Simulation summary

| Compound | System | Method | Hole mass (harmonic mean over directions) [m_e] | Energy relative to the unstrained cell [meV/atom] | Mean in-plane stress, positive in tension [GPa] |
|---|---|---|---|---|---|
| 9R perovskite BaSiO3 | under biaxial strain of +0.75% in the (0001) plane | r²SCAN | 1.864 | 1.247 | 2.674 |